DFT results

[r²SCAN+rVV10] trigonal Ge3S2Te4 [P3m1]: conventional cell volume = 228.4 Å³, number of formula units Z = 1
[MACE-MPA-0+D3(BJ) (machine-learned potential)] rhombohedral MgSiN2 [R3m]: conventional cell volume (hexagonal axes) = 129.3 Å³, number of formula units Z = 3, volume per atom = 10.78 Å³
[MACE-MPA-0 (machine-learned potential)] monoclinic Sn2PbSi2Ge5 [C2]: conventional cell volume = 525.0 Å³, number of atoms in the cell = 20
[MACE-MPA-0 (machine-learned potential)] tetragonal Sc2Zr2Ag [I4/mmm]: conventional cell volume = 222.4 Å³, number of formula units Z = 2, volume per atom = 22.24 Å³